Computed values

NaPt3O6 (Cmmm); a search for hops corrected in HSE06 (with a learned potential, which alone relaxed some or all structures); HSE06 diffusion barrier for interstitial copper along the most favourable path: 1.295 eV